First-principles data

When monoclinic Ba2 Br5 Cs1 [P2_1/c] is calculated with r2SCAN+rVV10, the rms displacement at 298 K (Br, a) is 0.146 Å, the rms displacement at 298 K (Br, b) is 0.148 Å and the rms displacement at 298 K (Br, c) is 0.163 Å.
We ran r2SCAN+U on Na5MnO4 [Pmn21] and found that its rms displacement at 298 K (O, a) is 0.098 Å, its rms displacement at 298 K (O, b) is 0.099 Å and its rms displacement at 298 K (O, c) is 0.103 Å.
We ran r2SCAN meta-GGA on monoclinic Br2 Cd1 O2 Pb1 Sr1 [Cm] and found that its rms displacement at 298 K (Cd, a) is 0.092 Å, its rms displacement at 298 K (Cd, b) is 0.131 Å, its rms displacement at 298 K (Cd, c) is 0.140 Å, its rms displacement at 298 K (O, a) is 0.098 Å, its rms displacement at 298 K (O, b) is 0.106 Å and its rms displacement at 298 K (O, c) is 0.112 Å.
When rhombohedral Sb3 Se8 V1 [R-3m] is calculated with r2SCAN+rVV10, the rms displacement at 298 K (V, c) is 0.131 Å, the rms displacement at 298 K (V, perpendicular to c) is 0.085 Å, the rms displacement at 298 K (Sb, c) is 0.140 Å, the rms displacement at 298 K (Sb, perpendicular to c) is 0.090 Å, the rms displacement at 298 K (Se, c) is 0.121 Å and the rms displacement at 298 K (Se, perpendicular to c) is 0.107 Å.
We ran r2SCAN meta-GGA on TiGe2O6 [C2/c] and found that its rms displacement at 298 K (O, a) is 0.099 Å, its rms displacement at 298 K (O, b) is 0.123 Å and its rms displacement at 298 K (O, c) is 0.101 Å.
We ran r2SCAN+rVV10 on orthorhombic Au2 Cs2 Te4 Ti1 [C222] and found that its rms displacement at 298 K (Cs, a) is 0.153 Å, its rms displacement at 298 K (Cs, b) is 0.165 Å, its rms displacement at 298 K (Cs, c) is 0.145 Å, its rms displacement at 298 K (Au, a) is 0.143 Å, its rms displacement at 298 K (Au, b) is 0.183 Å and its rms displacement at 298 K (Au, c) is 0.142 Å.
We ran r2SCAN+rVV10 on KGa2Cl7 [Pna21] and found that its rms displacement at 298 K (K, a) is 0.194 Å, its rms displacement at 298 K (K, b) is 0.217 Å, its rms displacement at 298 K (K, c) is 0.267 Å, its rms displacement at 298 K (Ga, a) is 0.162 Å, its rms displacement at 298 K (Ga, b) is 0.162 Å and its rms displacement at 298 K (Ga, c) is 0.167 Å.
We ran r2SCAN meta-GGA on BaCaGe [P4/nmm] and found that its rms displacement at 298 K (Ba, c) is 0.119 Å, its rms displacement at 298 K (Ba, perpendicular to c) is 0.162 Å, its rms displacement at 298 K (Ca, c) is 0.126 Å, its rms displacement at 298 K (Ca, perpendicular to c) is 0.107 Å, its rms displacement at 298 K (Ge, c) is 0.109 Å and its rms displacement at 298 K (Ge, perpendicular to c) is 0.116 Å.
We ran r2SCAN meta-GGA on monoclinic As1 F1 Hf1 O4 [C2/m] and found that its rms displacement at 298 K (O, a) is 0.088 Å, its rms displacement at 298 K (O, b) is 0.107 Å, its rms displacement at 298 K (O, c) is 0.083 Å, its rms displacement at 298 K (F, a) is 0.078 Å, its rms displacement at 298 K (F, b) is 0.138 Å and its rms displacement at 298 K (F, c) is 0.082 Å.
When Y2Ag2Se3S [Cm] is calculated with r2SCAN meta-GGA, the rms displacement at 298 K (Se, a) is 0.107 Å, the rms displacement at 298 K (Se, b) is 0.096 Å, the rms displacement at 298 K (Se, c) is 0.101 Å, the rms displacement at 298 K (S, a) is 0.088 Å, the rms displacement at 298 K (S, b) is 0.115 Å and the rms displacement at 298 K (S, c) is 0.102 Å.
When Ba2SrUO6 [P21/c] is calculated with r2SCAN meta-GGA, the rms displacement at 298 K (U, a) is 0.063 Å, the rms displacement at 298 K (U, b) is 0.064 Å, the rms displacement at 298 K (U, c) is 0.065 Å, the rms displacement at 298 K (O, a) is 0.112 Å, the rms displacement at 298 K (O, b) is 0.119 Å and the rms displacement at 298 K (O, c) is 0.117 Å.
We ran r2SCAN meta-GGA on tetragonal As2 In1 La1 O8 [I-4] and found that its rms displacement at 298 K (O, c) is 0.103 Å and its rms displacement at 298 K (O, perpendicular to c) is 0.090 Å.
We ran r2SCAN+U on melilite-type Eu2MnSi2O7 and found that its rms displacement at 298 K (O, c) is 0.092 Å and its rms displacement at 298 K (O, perpendicular to c) is 0.112 Å.
When monoclinic Ag1 Ca1 S3 Sc1 [P2_1/m] is calculated with r2SCAN meta-GGA, the rms displacement at 298 K (Ag, a) is 0.256 Å, the rms displacement at 298 K (Ag, b) is 0.230 Å, the rms displacement at 298 K (Ag, c) is 0.123 Å, the rms displacement at 298 K (Ca, a) is 0.115 Å, the rms displacement at 298 K (Ca, b) is 0.097 Å and the rms displacement at 298 K (Ca, c) is 0.127 Å.
When hexagonal Al1 Fe1 S7 Tb3 [P6_3] is calculated with r2SCAN meta-GGA, the rms displacement at 298 K (Tb, c) is 0.092 Å, the rms displacement at 298 K (Tb, perpendicular to c) is 0.093 Å, the rms displacement at 298 K (Fe, c) is 0.094 Å, the rms displacement at 298 K (Fe, perpendicular to c) is 0.114 Å, the rms displacement at 298 K (Al, c) is 0.078 Å and the rms displacement at 298 K (Al, perpendicular to c) is 0.092 Å.
We ran r2SCAN meta-GGA on monoclinic Eu1 K3 O8 V2 [P2_1/m] and found that its rms displacement at 298 K (K, a) is 0.115 Å, its rms displacement at 298 K (K, b) is 0.165 Å, its rms displacement at 298 K (K, c) is 0.134 Å, its rms displacement at 298 K (Eu, a) is 0.097 Å, its rms displacement at 298 K (Eu, b) is 0.090 Å and its rms displacement at 298 K (Eu, c) is 0.084 Å.
When triclinic O14 P4 Sr1 V2 [P-1] is calculated with r2SCAN+U, the rms displacement at 298 K (P, a) is 0.069 Å, the rms displacement at 298 K (P, b) is 0.068 Å, the rms displacement at 298 K (P, c) is 0.074 Å, the rms displacement at 298 K (O, a) is 0.095 Å, the rms displacement at 298 K (O, b) is 0.097 Å and the rms displacement at 298 K (O, c) is 0.099 Å.
We ran r2SCAN meta-GGA on monoclinic Ge1 Mg1 O8 P2 [C2/m] and found that its rms displacement at 298 K (P, a) is 0.057 Å, its rms displacement at 298 K (P, b) is 0.054 Å, its rms displacement at 298 K (P, c) is 0.062 Å, its rms displacement at 298 K (O, a) is 0.075 Å, its rms displacement at 298 K (O, b) is 0.074 Å and its rms displacement at 298 K (O, c) is 0.075 Å.
When tetragonal La3 N6 Ta2 [I4/mmm] is calculated with r2SCAN meta-GGA, the rms displacement at 298 K (La, c) is 0.068 Å, the rms displacement at 298 K (La, perpendicular to c) is 0.073 Å, the rms displacement at 298 K (Ta, c) is 0.061 Å, the rms displacement at 298 K (Ta, perpendicular to c) is 0.051 Å, the rms displacement at 298 K (N, c) is 0.088 Å and the rms displacement at 298 K (N, perpendicular to c) is 0.091 Å.
When monoclinic O5 Sn2 W1 [P2_1/c] is calculated with r2SCAN+rVV10, the rms displacement at 298 K (Sn, a) is 0.107 Å, the rms displacement at 298 K (Sn, b) is 0.116 Å, the rms displacement at 298 K (Sn, c) is 0.108 Å, the rms displacement at 298 K (W, a) is 0.084 Å, the rms displacement at 298 K (W, b) is 0.098 Å and the rms displacement at 298 K (W, c) is 0.082 Å.
When orthorhombic Ca3 H2 Pb1 [Cmcm] is calculated with r2SCAN meta-GGA, the rms displacement at 298 K (H, a) is 0.153 Å, the rms displacement at 298 K (H, b) is 0.159 Å and the rms displacement at 298 K (H, c) is 0.150 Å.
When monoclinic F6 Na3 Ni1 [P2_1/c] is calculated with r2SCAN+U, the rms displacement at 298 K (F, a) is 0.126 Å, the rms displacement at 298 K (F, b) is 0.122 Å and the rms displacement at 298 K (F, c) is 0.132 Å.
We ran r2SCAN meta-GGA on hexagonal Al3 Er3 Ge2 Ni1 [P-62m] and found that its rms displacement at 298 K (Ge, c) is 0.067 Å and its rms displacement at 298 K (Ge, perpendicular to c) is 0.076 Å.
We ran r2SCAN meta-GGA on trigonal Ba1 Sn2 [P-3m1] and found that its rms displacement at 298 K (Ba, c) is 0.132 Å, its rms displacement at 298 K (Ba, perpendicular to c) is 0.119 Å, its rms displacement at 298 K (Sn, c) is 0.118 Å and its rms displacement at 298 K (Sn, perpendicular to c) is 0.107 Å.